DFT results

When Cu2 Mg3 Pd1 Y3 in P6̄2m, hexagonal is calculated with r²SCAN, the plasma energy ħω_p along a is 3.1 eV and the c-axis plasma frequency is 4.6 eV. We ran r²SCAN+rVV10 with HSE06 band edges on a Ca(001)/CaWO₄(112) stack and found that its Schottky barrier to the conduction band is 0.82 eV. When Y-site In in Cu1 Se2 Y1 in P2₁/c, monoclinic (1/8 substitution) is calculated with HSE06, the calculated widest DOS gap near the Fermi level EF is 1.256 eV and the calculated E_gap (HOMO-LUMO) is 1.256 eV. When a vertical BN/WSTe heterostructure of monolayers is calculated with r²SCAN+rVV10, the binding energy Eb is 17.4 meV/Å², the interlayer distance d is 3.72 Å and the dipole-induced potential step at the interface is -0.165 eV. We ran r²SCAN+rVV10 on Cu1 Sb1 Sr1 in P6̄m2, hexagonal and found that its ε″ (interband, 3 eV) is 10 and its ε″ (interband, 5 eV) is 6.6. We ran r²SCAN+rVV10 on In1 Sb1 Si2 Te6 in R3, rhombohedral and found that its theoretical density is 5.54 g/cc, its decomposition energy ΔEd (compound minus competing phases) is -2 meV per atom and its atomisation energy per atom is 3.23 eV per atom. When Ag1 F7 Ru1 in P2₁/c, monoclinic is calculated with r²SCAN, the silver electric field gradient (Vzz) is -15.1 ×10²¹ V/m², the silver electric field gradient (EFG) asymmetry parameter is 0.17, the ruthenium electric field gradient (Vzz) is -3.82 ×10²¹ V/m², the ruthenium electric field gradient (EFG) asymmetry parameter is 0.24, the abs(CQ) for Ru is 42.5 MHz and the highest-frequency Ru NQR line is 12.6 MHz. When As4 Hf2 Pd4 Ti1 in Pm, monoclinic is calculated with r²SCAN, the modulus of rigidity is 55.8 GPa, the Young's modulus (Y) is 147 GPa, the ν is 0.32, the theoretical density is 9.77 g/cc, the bulk modulus (K) is 137 GPa and the universal elastic anisotropy index is 0.23. When Ba1 Mg1 O2 in Cmcm, orthorhombic is calculated with r²SCAN, the mean on-site force constant Φii of Ba is 109 N/m, the mean on-site force constant Φii of Mg is 215 N/m and the mean on-site force constant Φii of O is 137 N/m. When Cd1 Hg1 S2 in I4̄2d, tetragonal is calculated with PBEsol, the cell volume per atom is 25 Å3/atom. When H2 Mg1 O2 in Fd3̄m, cubic is calculated with HSE06, the calculated smallest valence-to-conduction band separation at the same k-point is 5.42 eV. When a film of Ru₂B₃(101̄0) on HfSiO₄(100) is calculated with r²SCAN+rVV10, the shortest interatomic distance across the interface is 1.45 Å and the interfacial dipole shift is 0.64 eV. We ran r²SCAN on Co1 Cu1 P1 in P4/nmm, tetragonal and found that its mean Co Bader volume is 9.6 Å3, its mean Cu Bader volume is 11.2 Å3 and its mean P Bader volume is 14.5 Å3. When Ba1 Li1 Te3 U1 in Cmcm, orthorhombic is calculated with r²SCAN+rVV10, the saturation magnetic polarisation Js is 0.17 T and the spin polarisation at the Fermi level is 100 %. We ran r²SCAN on Ca1 Pd9 Sn2 in P4/mmm, tetragonal and found that its n(Pd 4d) per atom summed over filled states is 9.4, its EF-referenced center of mass of the occupied Pd 4d partial DOS is -2.50 eV, its n(Sn 5s) per atom summed over filled states is 1.4, its EF-referenced center of mass of the occupied Sn 5s partial DOS is -7.40 eV, its n(Sn 5p) per atom summed over filled states is 2.3 and its EF-referenced center of mass of the occupied Sn 5p partial DOS is -4.25 eV. We ran r²SCAN on Fe1 Rh2 Si1 in I4/mmm, tetragonal and found that its ε″ (interband, 0.5 eV) is 17, its ε″ (interband, 0.75 eV) is 17, its ε″ (interband, 1 eV) is 13, its ε″ (interband, 1.25 eV) is 16, its ε″ (interband, 1.5 eV) is 18 and its ε″ (interband, 2 eV) is 19. We ran r²SCAN on a neutral vacancy on the O sublattice in hexagonal La₂O₃ (under O-rich growth conditions, 1a site at x = 0, y = 0, z = 0) and found that its formation energy before geometry optimization is 6.77 eV and its change in net magnetic moment is 0.0 Bohr magnetons. When As1 Cs1 S4 Sb1 in P1̄, triclinic is calculated with r²SCAN+rVV10, the total magnetic moment per atom is 0.0 μ_B/atom. When Bi1 Cs1 Rb1 Tl1 in Imm2, orthorhombic is calculated with r²SCAN+rVV10, the L* (CIELAB colour) is 61, the CIELAB red-green coordinate a* is -1, the yellowness (b*) is -7 and the chroma (C*ab) is 7. When Mn2 O1 Sb2 Sr2 in P6₃/mmc, hexagonal is calculated with r²SCAN+rVV10, the incompressibility is 53 GPa. We ran r²SCAN on Ba2 Hf1 Ir1 O6 in R3̄m, rhombohedral and found that its relative change in magnetic moment per unit volumetric strain, (dM/M)/(dV/V) is 0.06 and its bulk modulus (K) is 134 GPa. When Al1 Ga2 In1 S6 in C2/c, monoclinic is calculated with r²SCAN+SOC, the intrinsic thermopower at 900 K with a scattering rate proportional to the density of states is -931 μV/K. We ran r²SCAN+rVV10 on O3 Pd1 Te1 in C2/m, monoclinic and found that its valence band DOS mass is 2.6 m_e, its effective density of states in the valence band at 300 K is 1e+20 per cm³ and its E(VB) − E(VB−1) is 0.69 eV. We ran r²SCAN on the Al1 In2 P3(116) surface in I4̄m2, tetragonal (top layer Al1 In2 P3, then Al1 In2 P3) and found that its surface formation energy is 0.8 J m-2.